NbRh (Pmma, No. 51) | DFT-HSE06 | DOS near EF (about ±0.4 eV) 0.694 states/eV per atom
Ge4Ir4LaSr (P4/mmm, No. 123) | DFT-r2SCAN | occupation n_5d per La atom 2.1 | La 5d-band center vs. EF (occupied states) -3.22 eV | occupation n_4f per La atom 0.2 | La 4f-band center vs. EF (occupied states) -2.33 eV | occupation n_5d per Ir atom 8.1 | Ir 5d-band center vs. EF (occupied states) -3.31 eV
cristobalite-like germanium diselenide (I-42d, No. 122), bands: hse06, direction: fastest, kelvin: 300, field: 20, length: 50, deformation: 0.5 | ensemble Monte Carlo (on r2SCAN's valleys corrected by HSE06, with an input set by hand) (remark: with an input chosen by hand) | electron ⟨v⟩ over the first 50 nm travelled at F = 20 kV/cm 0.15 10⁷ cm/s | Monte Carlo electron mobility along the field 83 cm2/V·s
Cs2MnPo2S6 (P63/mcm) | r2SCAN+rVV10 | Mn magnetic moment 4.40 μB
amorphous HfO2, Ru on Hf's site | DFT-HSE06 (remark: this method failed its lab check; a learned potential made the glass) | standard deviation of the (+1/0) charge transition level above the VBM across sites 0.23 eV | standard deviation of the (0/-1) charge transition level above the VBM across sites 0.33 eV | standard deviation of the (-1/-2) charge transition level above the VBM across sites 0.22 eV
Ba3Fe2O9Pt (P63mc, No. 186), (10-10) slab, half a plane of Ba2Fe2 termination above O | DFT-r2SCAN | occupied surface-state level above the bulk VBM 0.49 eV | isotropic surface stress f (tensile positive) 0.0 N/m
Fe3Mn2Ni6Pd (Pmm2, No. 25) | DFT-PBEsol (remark: doubtful) | magnetic moment per atom 0.9 Bohr magnetons per atom
AsBaK (P63/mmc, No. 194) | r2SCAN+rVV10 shifted to the HSE06 gap | long-wavelength refractive index 2.74 | high-frequency dielectric constant ε∞ 7.52 | refractive index at 589 nm 3.32 | optical birefringence (λ → ∞) 0.040 | birefringence at a wavelength of 589 nm 0.428 | direct absorption onset at α = 1 μm⁻¹ 1.41 eV
CuF6Fe (R-3, No. 148) | r2SCAN+U and HSE06 | static dielectric constant κ 8
AgKS (Cmcm, No. 63) | r2SCANh | high-frequency dielectric constant ε∞ 4.07 | lowest zone-center optical phonon frequency 61 1/cm | maximum zone-center phonon frequency with LO-TO splitting 353 1/cm
SrCaAl4O8 (Imm2) | DFT-r2SCAN | single-crystal elastic constant C44 60.1 GPa | single-crystal elastic constant C55 50.4 GPa | single-crystal elastic constant C66 43.7 GPa
CaVSb2O8 (Cmmm), 121Sb Mössbauer spectrum | DFT-r2SCAN | Sb Mössbauer isomer shift with respect to InSb 7.94 mm/s | antimony nuclear quadrupole coupling e²Qq -4.66 mm/s | electric field gradient (EFG) Vzz at antimony nuclei 10.6 ×10²¹ V/m² | EFG asymmetry parameter η at the Sb site 0.54
NbCo2Pd (P4/mmm) | DFT-r2SCAN | real relative permittivity (n² − k²) at 633 nm 6.1 | dielectric loss factor ε″ at 633 nm wavelength 54
Mn5O24P6Ti (P1, No. 1) | r2SCAN+U | bulk modulus K 131 GPa
γ-barium pentafluoroaluminate (P21, No. 4) | DFT-r2SCAN | calculated Eg 8.5 eV
β-FeB (Pnma), at 300 K | DFT-r2SCAN | third-order force as a percentage of the second-order force for classical thermal displacements 15 | four-phonon scattering as a percentage of all scattering of heat-carrying phonons 8 | coherence contribution to lattice thermal conductivity in percent 0.00
La2NiPt3Sb4 (P-4m2, No. 115) | DFT-r2SCAN | mean interband ε″ (800–2500 nm) 31
Li2ScGaSe4 (I-4) | vdW-DF3-opt1 (remark: without LO-TO splitting) | highest Γ-point phonon frequency 339 1/cm
Na3NpO6Sr2 (C2/m, No. 12) | r2SCAN shifted to the HSE06 gap | long-wavelength refractive index 1.78 | high-frequency dielectric constant ε∞ 3.18 | refractive index at 589 nm 1.81 | optical birefringence (λ → ∞) 0.061 | birefringence at a wavelength of 589 nm 0.067 | Abbe's number 35
Ba3Ir2H12 (P-3m1), holes | HSE06 + SOC (remark: The holes are so heavy that they may hop rather than move in bands, which the calculation assumes) | Seebeck coefficient at 600 K and a carrier concentration of 1e+18 cm⁻³ 837 μV/K | Seebeck coefficient at 600 K and a carrier concentration of 1e+19 cm⁻³ 638 μV/K | Seebeck coefficient at 600 K and a carrier concentration of 1e+20 cm⁻³ 440 μV/K | Seebeck coefficient at 600 K and a carrier concentration of 1e+21 cm⁻³ 239 μV/K
AgAu6Ba2Si (R-3m, No. 166) | DFT-r2SCAN | occupation n_5p per Ba atom 6.0 | Ba 5p-band center vs. EF (occupied states) -14.34 eV | occupation n_4d per Ag atom 9.8 | Ag 4d-band center vs. EF (occupied states) -4.92 eV | occupation n_5d per Au atom 9.7 | Au 5d-band center vs. EF (occupied states) -4.76 eV
Mg3S2Se (Immm, No. 71), (103) slab, Mg3S2Se termination above Mg3S2Se, from the bulk band edges | DFT-r2SCAN | surface ionization energy 5.3 eV
Al2LaO6Y (P4/mmm, No. 123) | DFT-HSE06 | calculated lowest direct bandgap 5.057 eV
Cl8KSn2Ti (P2/m, No. 10) | r2SCAN+U+rVV10 | occupation n_3p per K atom 6.0 | band center ε_3p − E_VBM of occupied K states -12.44 eV | occupation n_3d per Ti atom 2.4 | band center ε_3d − E_VBM of occupied Ti states -2.40 eV | occupation n_5s per Sn atom 1.9 | band center ε_5s − E_VBM of occupied Sn states -5.08 eV
KAlSnO4 (I-4) | DFT-r2SCAN | static dielectric constant κ 6
Al3Co (P42/mnm, No. 136) | DFT-r2SCAN | electric field gradient (EFG) Vzz at cobalt nuclei 2.70 ×10²¹ V/m² | EFG asymmetry parameter η at the Co site 0.22 | Co NQCC (absolute value) 27.5 MHz | Co NQR frequency ν_NQR (highest line) 5.86 MHz
Cu4NbPt (F-43m, No. 216), +1.6% biaxial strain in the (110) plane | DFT-r2SCAN | lowest q = 0 optical phonon frequency ν_opt (minus sign if imaginary) 91.55 1/cm
Ruddlesden-Popper Sr3Fe2O6 (I4/mmm), (101) surface, ending in FeO over O, from the bulk band edges | DFT-HSE06 | surface EA 2.0 eV
CaGe3 (I4/mmm) | DFT-r2SCAN | resistivity ρ at 300 K 52 μΩ-cm
InN7P4 (Pmn21, No. 31) | DFT-HSE06 | calculated Eg 3.8 eV
BiTeO4 (Cc), holes | HSE06 + SOC | Seebeck coefficient at 900 K and a carrier concentration of 1e+18 cm⁻³ 774 μV/K | Seebeck coefficient at 900 K and a carrier concentration of 1e+19 cm⁻³ 576 μV/K | Seebeck coefficient at 900 K and a carrier concentration of 1e+20 cm⁻³ 378 μV/K | Seebeck coefficient at 900 K and a carrier concentration of 1e+21 cm⁻³ 183 μV/K
GaAlS3 (R3m), no spin | r2SCAN+rVV10 | atomic volume 19 Å³/atom